Simulation summary

crystal  space group  functional  result
LiMo2O12P3  C2  r2SCAN+U  volume of the unit cell 933.8 Å³; number of atoms in the cell 72
BeCu2GeSeTe3  P1  HSE  volume of the unit cell (Z = 1) 194.5 Å³; volume per atom 24.31 Å³
Y7O6F9  Pc  r²SCAN  volume of the unit cell (44 atoms) 580.8 Å³
Ni2AgSn  F-43m  PET-OMat-S (machine-learned potential)  volume of the unit cell (Z = 4) 240.1 Å³
InO(OH)  Pmn21  r2SCAN+rVV10  volume of the unit cell 79.44 Å³; number of formula units Z 2
Mg7O32SbSc16  P-43m  r2SCAN0  volume of the unit cell 670.9 Å³; number of atoms in the cell 56
CuRh3V2  P2/m  r²SCAN  volume of the unit cell 79.98 Å³; number of atoms in the cell 6
CdNa2SnTe4  I-4  GGA-PBEsol  volume of the unit cell (16 atoms) 597.3 Å³; volume per atom 37.33 Å³
Ni2BiAs  Pbcm  r²SCAN  volume of the unit cell 266.6 Å³; number of formula units Z 4; volume per atom 16.66 Å³
lithium aluminum selenide (LiAlSe2)  I-42d  GGA-PBEsol  volume of the unit cell 366.9 Å³; number of formula units Z 4; volume per atom 22.93 Å³
C15 Co2Ti  Fd-3m  r²SCAN  volume of the unit cell 299.0 Å³; number of formula units Z 8; volume per atom 12.46 Å³
CoMoNiS4  P-42m  r2SCAN+rVV10  volume of the unit cell 133.3 Å³; number of atoms in the cell 7
H6Hf4O5  P21/m  r²SCAN  volume of the unit cell 257.7 Å³; number of atoms in the cell 30
YFe2B2  I4/mmm  r²SCAN  volume of the unit cell (Z = 2) 119.2 Å³; volume per atom 11.92 Å³
CaPdGa2Ge  I4mm  r²SCAN  volume of the unit cell (Z = 2) 190.9 Å³
Ga3N4Sb  Amm2  GGA-PBEsol  volume of the unit cell 204.2 Å³; number of atoms in the cell 16
MnTaTi  Imma  r²SCAN  volume of the unit cell (Z = 4) 178.3 Å³
B2NP  P-6m2  r2SCAN+rVV10  volume of the unit cell (Z = 1) 49.49 Å³
Nb5V3  P4/mmm  r2SCAN+rVV10+SOC  volume of the unit cell 129.2 Å³; number of atoms in the cell 8
As2BeMgP2Pb2  P1  SevenNet-0 (machine-learned potential)  volume of the unit cell (8 atoms) 207.2 Å³; volume per atom 25.91 Å³
AcCuO6Te  P312  MACE-MPA-0 (machine-learned potential)  volume of the unit cell 128.4 Å³; number of atoms in the cell 9; volume per atom 14.27 Å³
C3NV2Zr2  R-3m  GGA-PBEsol  volume of the unit cell (hexagonal axes, Z = 3) 254.8 Å³
Ca2Pd4SiGeAs2  Amm2  HISS  volume of the unit cell (20 atoms) 365.7 Å³
MnRh4Zn3  Pmmm  r²SCAN  volume of the unit cell 107.2 Å³; number of atoms in the cell 8
Cu3GeMg2  P63/mmc  OFR2  volume of the unit cell (12 atoms) 171.2 Å³; volume per atom 14.26 Å³
O4PbTi  P21/c  r2SCAN+rVV10  volume of the unit cell (12 atoms) 143.8 Å³
AlInLa3  Cmcm  r²SCAN  volume of the unit cell (Z = 4) 628.8 Å³; volume per atom 31.44 Å³
C5W2Zr3  R-3m  PET-OMat-S (machine-learned potential)  volume of the unit cell (hexagonal axes, Z = 3) 357.7 Å³; volume per atom 11.92 Å³
Mo2O8TaW  P2/m  PET-MAD-S 1.6 (machine-learned potential)  volume of the unit cell (12 atoms) 134.4 Å³
GaGe3La2  C2  r2SCAN+SOC  volume of the unit cell 285.3 Å³; number of formula units Z 2; volume per atom 23.78 Å³
Sc2AuIn  P4/mmm  SCAN  volume of the unit cell (Z = 1) 82.43 Å³; volume per atom 20.61 Å³
HfAu2  I4/mmm  SevenNet-l3i5 (machine-learned potential)  volume of the unit cell 112.9 Å³; number of atoms in the cell 6